Simulation summary

* Mg6ZnO7 [I4/mmm], +2.4% biaxial strain parallel to (110), zero out-of-plane strain: r²SCAN mean distance to the closest neighbouring atom 2.104 Å, minimum distance from Zn to its nearest neighbors 2.104 Å, distance from zinc to the furthest atom in its first coordination sphere 2.188 Å
* Au2SnBi [Pmmn], (100) surface, thickness t = 8.8 Å: r²SCAN mean distance to the closest neighbouring atom 2.815 Å, distance between the top and bottom atomic planes of the slab 6.601 Å, closest atom–atom distance 2.759 Å
* MgLa2Al [Fm-3m], keeping the MgY2Al lattice: r²SCAN mean distance to the closest neighbouring atom 3.189 Å, mean distance between the lanthanum site and the 8 closest atoms 3.189 Å
* IrRhGe4 [I4_1/amd], (110) surface, thickness t = 4.2 Å: r²SCAN mean distance to the closest neighbouring atom 2.465 Å, distance between the top and bottom atomic planes of the slab 2.225 Å, closest atom–atom distance 2.426 Å
* Pd2Au2AgCu2 [C2/m], (001) surface, thickness t = 5.9 Å: r²SCAN mean distance to the closest neighbouring atom 2.583 Å, distance between the top and bottom atomic planes of the slab 4.693 Å, closest atom–atom distance 2.536 Å
* CaPdIn2, (001) film, about 8 Å thick, with tin in place of the outermost indium: GGA-PBEsol mean distance to the closest neighbouring atom 2.740 Å, distance between the outermost atomic planes 6.642 Å, distance from a substituted site to the nearest host atom in the film 2.667 Å
* ordered InP0.4As0.6 [C2], (100) surface, thickness t = 19.0 Å: HSE mean distance to the closest neighbouring atom 2.577 Å, distance between the top and bottom atomic planes of the slab 17.93 Å, closest atom–atom distance 2.390 Å
* LiBaP [P6_3/mmc], (11-20) surface, thickness t = 11.2 Å: HSE mean distance to the closest neighbouring atom 2.711 Å, distance between the top and bottom atomic planes of the slab 9.128 Å, closest atom–atom distance 2.339 Å
* Cu2SnTe3 [Cc], uniaxially strained by -3% along [001], zero transverse strain: r²SCAN mean distance to the closest neighbouring atom 2.580 Å, minimum distance from Te to its nearest neighbors 2.535 Å, distance from tellurium to the furthest atom in its first coordination sphere 2.846 Å
* YbGa [Pm-3m], (110) surface, thickness t = 5.0 Å: r²SCAN mean distance to the closest neighbouring atom 3.012 Å, distance between the top and bottom atomic planes of the slab 2.923 Å, closest atom–atom distance 3.012 Å
* Sn5S2SeTe2 [C2/m], on the lattice of Pb5S2SeTe2: r²SCAN mean distance to the closest neighbouring atom 2.968 Å, mean distance between the tin site and the 6 closest atoms 3.127 Å
* ordered GaP0.2As0.2Sb0.6 [R3m], uniaxially strained by +1.5% along [11-20], zero transverse strain: r²SCAN mean distance to the closest neighbouring atom 2.513 Å, minimum distance from Ga to its nearest neighbors 2.365 Å, distance from gallium to the furthest atom in its first coordination sphere 2.669 Å
* ScTeSe [Cmcm], (010) surface, thickness t = 21.7 Å: r²SCAN mean distance to the closest neighbouring atom 2.773 Å, distance between the top and bottom atomic planes of the slab 21.04 Å, closest atom–atom distance 2.649 Å
* CaMg3Se4 [Cm], uniaxially strained by -3.6% along [010], zero transverse strain: r²SCAN mean distance to the closest neighbouring atom 2.570 Å, minimum distance from Mg to its nearest neighbors 2.518 Å, distance from magnesium to the furthest atom in its first coordination sphere 2.628 Å
* VMn2Al5 [I4/mmm], (100) surface, 9.5 Å film: GGA-PBEsol mean distance to the closest neighbouring atom 2.557 Å, distance between the top and bottom atomic planes of the slab 7.833 Å, closest atom–atom distance 2.491 Å
* Mg6Pt5Ag, (001) film, ~14 Å slab cut parallel to {101} of the tetragonal parent structure, with Zn occupying the outermost Mg sites: GGA-PBEsol mean distance to the closest neighbouring atom 2.683 Å, distance between the outermost atomic planes 11.37 Å, distance from a substituted site to the nearest host atom in the film 2.688 Å
* Ca2TiSnO6 [Fm-3m], keeping the Pb2TiSnO6 lattice: r²SCAN mean distance to the closest neighbouring atom 2.143 Å, mean distance between the calcium site and the 12 closest atoms 2.833 Å
* Ag2MnSiS4 [I-42m], uud state: GGA-PBEsol mean distance to the closest neighbouring atom 2.263 Å
* CuGe2P3 [Cc], (010) surface, thickness t = 17.0 Å: r²SCAN mean distance to the closest neighbouring atom 2.258 Å, distance between the top and bottom atomic planes of the slab 15.41 Å, closest atom–atom distance 2.201 Å
* Y3InAlN5 [R3m], keeping the Sc3InAlN5 lattice: r²SCAN mean distance to the closest neighbouring atom 2.206 Å, mean distance between the yttrium site and the 6 closest atoms 2.279 Å
* Sr2RuAlO6 [Fm-3m], +2% biaxial strain parallel to (001), zero out-of-plane strain: HSE (remark: not the ground state) mean distance to the closest neighbouring atom 2.097 Å, minimum distance from Al to its nearest neighbors 1.901 Å, distance from aluminum to the furthest atom in its first coordination sphere 1.960 Å
* TaNi5 [C2/m], (100) surface, thickness t = 7.6 Å: r²SCAN mean distance to the closest neighbouring atom 2.462 Å, distance between the top and bottom atomic planes of the slab 6.194 Å, closest atom–atom distance 2.449 Å
* Ga2BP3 [I-4m2], keeping the Al2BP3 lattice: r²SCAN mean distance to the closest neighbouring atom 2.209 Å, mean distance between the gallium site and the 4 closest atoms 2.320 Å
* Cd3Y3RhCuZn [P-62c], keeping the Mg3Y3RhCuZn lattice: r²SCAN mean distance to the closest neighbouring atom 2.843 Å, mean distance between the cadmium site and the 12 closest atoms 3.115 Å
* hcp Ru, uniaxially strained by +3% along [0001], zero transverse strain: r²SCAN mean distance to the closest neighbouring atom 2.695 Å, minimum distance from Ru to its nearest neighbors 2.695 Å, distance from ruthenium to the furthest atom in its first coordination sphere 2.701 Å
* Pd3AgTe [P2_1/m], (010) surface, thickness t = 7.1 Å: r²SCAN mean distance to the closest neighbouring atom 2.652 Å, distance between the top and bottom atomic planes of the slab 5.344 Å, closest atom–atom distance 2.536 Å
* Hf2InN [R-3m], uniaxially strained by +2% along [11-20], zero transverse strain: r²SCAN mean distance to the closest neighbouring atom 2.448 Å, minimum distance from N to its nearest neighbors 2.232 Å, distance from nitrogen to the furthest atom in its first coordination sphere 2.259 Å
* UTi2O6 [C2/m], (110) surface, 3.4 Å film: GGA-PBEsol mean distance to the closest neighbouring atom 1.878 Å, distance between the top and bottom atomic planes of the slab 2.415 Å, closest atom–atom distance 1.827 Å
* Nb2Cu [P4/nmm], (001) surface, thickness t = 9.0 Å: r²SCAN mean distance to the closest neighbouring atom 2.666 Å, distance between the top and bottom atomic planes of the slab 7.000 Å, closest atom–atom distance 2.603 Å
* CoNi3Cu2, (0001) film, about 12 Å thick, with ruthenium in place of the outermost nickel: GGA-PBEsol mean distance to the closest neighbouring atom 2.445 Å, distance between the outermost atomic planes 10.46 Å, distance from a substituted site to the nearest host atom in the film 2.468 Å
* KZrF5 [Immm], (001) surface, thickness t = 4.6 Å: HSE mean distance to the closest neighbouring atom 2.098 Å, distance between the top and bottom atomic planes of the slab 3.871 Å, closest atom–atom distance 1.935 Å
* H4PbNCl3 [R3], applied [1-100]–[0001] shear of +1.12%: r²SCAN mean distance to the closest neighbouring atom 1.639 Å, minimum distance from Cl to its nearest neighbors 2.257 Å, distance from chlorine to the furthest atom in its first coordination sphere 2.262 Å